Simulation summary

compound & symmetry & method & computed E$_g$ (one spin channel) [eV] \\
\hline
tetragonal Rb$_2$MnI$_2$Br$_4$ & I4/mmm, tetragonal & DFT-HSE06 & 3.37 \\
trigonal Ba$_3$Mg$_2$PuO$_9$ & P-3m1, trigonal & DFT-HSE06 & 2.56 \\
trigonal PtCrRhO$_6$ & P-31c, trigonal & DFT-HSE06 & 2.57 \\
LaNiO3 & Pnma & DFT-HSE06 & 3.78 \\
cubic Cu$_3$ZnNi$_4$O$_{12}$ & Im-3, cubic & DFT-HSE06 & 2.45 \\
cubic AlCr$_4$S$_8$ & F-43m, cubic & DFT-HSE06 & 2.36 \\